{"formula": "trigonal AgIn4As3", "sg": "No. 164", "xc": "r2SCAN+rVV10", "ρ_calc [g/cm^3]": 6.22, "ΔE vs. competing phases [meV atom⁻¹]": 225, "cohesive energy E_c [eV/atom]": 2.93, "electronic DOS g(E_F) [per eV per atom]": 0.19}
{"formula": "tetragonal Zr2Co2Ga3Al7", "sg": "No. 107", "xc": "DFT (r2SCAN)", "ρ_calc [g/cm^3]": 5.18, "ΔE vs. competing phases [meV atom⁻¹]": 46, "cohesive energy E_c [eV/atom]": 4.35, "electronic DOS g(E_F) [per eV per atom]": 0.35}
{"formula": "monoclinic GaTi2Te4", "sg": "No. 12", "xc": "r2SCAN+rVV10", "ρ_calc [g/cm^3]": 5.95}
{"formula": "orthorhombic Zr2TiS3Cl3", "sg": "No. 59", "xc": "r2SCAN+rVV10", "ρ_calc [g/cm^3]": 3.66, "ΔE vs. competing phases [meV atom⁻¹]": 22, "cohesive energy E_c [eV/atom]": 5.27, "electronic DOS g(E_F) [per eV per atom]": 0.20}
{"formula": "orthorhombic WNi3", "sg": "No. 59", "xc": "r2SCAN+rVV10", "ρ_calc [g/cm^3]": 13.03, "ΔE vs. competing phases [meV atom⁻¹]": -12, "cohesive energy E_c [eV/atom]": 5.85, "electronic DOS g(E_F) [per eV per atom]": 0.63}
{"formula": "triclinic Hg4Ga2Te6IBr", "sg": "No. 1", "xc": "r2SCAN+rVV10", "ρ_calc [g/cm^3]": 6.75, "ΔE vs. competing phases [meV atom⁻¹]": 35, "cohesive energy E_c [eV/atom]": 2.24}
{"formula": "trigonal Ba7SrRu16O48", "sg": "No. 162", "xc": "DFT (r2SCAN)", "ρ_calc [g/cm^3]": 5.35, "ΔE vs. competing phases [meV atom⁻¹]": 2, "cohesive energy E_c [eV/atom]": 5.18}
{"formula": "orthorhombic Hf2Co7", "sg": "No. 69", "xc": "DFT (r2SCAN)", "ρ_calc [g/cm^3]": 11.05, "ΔE vs. competing phases [meV atom⁻¹]": 23, "cohesive energy E_c [eV/atom]": 5.29, "electronic DOS g(E_F) [per eV per atom]": 0.92}
{"formula": "tetragonal VCu3P2", "sg": "No. 115", "xc": "r2SCAN+rVV10", "ρ_calc [g/cm^3]": 6.10, "cohesive energy E_c [eV/atom]": 4.33, "electronic DOS g(E_F) [per eV per atom]": 0.315}
{"formula": "SiTeOx glass (Si:Te = 30:70)", "xc": "r2SCAN+rVV10", "remark": "a learned potential made the glass", "volumetric mass density [g/cm^3]": 4.762, "tensile modulus [GPa]": 50.505, "average number of nearest neighbors per cation": 4.085, "bond length (mean) [Å]": 1.870, "ΔE_f [eV/atom]": -1.625}
{"formula": "NbTeI", "sg": "R3m", "xc": "r2SCAN+rVV10", "ρ_calc [g/cm^3]": 6.60, "ΔE vs. competing phases [meV atom⁻¹]": 10, "cohesive energy E_c [eV/atom]": 4.19}
{"formula": "monoclinic Sr5PdNb36O96", "sg": "No. 6", "xc": "DFT (r2SCAN)", "ρ_calc [g/cm^3]": 5.01, "ΔE vs. competing phases [meV atom⁻¹]": 22, "cohesive energy E_c [eV/atom]": 6.66}
{"formula": "triclinic Zr16O31", "sg": "No. 1", "case": "non-spin-polarized", "xc": "DFT (r2SCAN)", "ρ_calc [g/cm^3]": 5.75, "cohesive energy E_c [eV/atom]": 7.49}
{"formula": "Sr8Sb5Cl", "sg": "I-4", "xc": "r2SCAN+rVV10", "ρ_calc [g/cm^3]": 4.60, "ΔE vs. competing phases [meV atom⁻¹]": 34, "cohesive energy E_c [eV/atom]": 3.66}
{"formula": "glassy Fe0.48Co0.29Mo0.13Zr0.1", "xc": "DFT (r2SCAN)", "remark": "a learned potential made the glass", "volumetric mass density [g/cm^3]": 8.244, "CN_avg": 12.6, "bond length (mean) [Å]": 2.662, "ΔE_f [eV/atom]": 0.125}
{"formula": "monoclinic Cu2HgSiTe2Se2", "sg": "No. 5", "xc": "r2SCAN+rVV10", "ρ_calc [g/cm^3]": 6.44, "ΔE vs. competing phases [meV atom⁻¹]": 31, "cohesive energy E_c [eV/atom]": 3.25}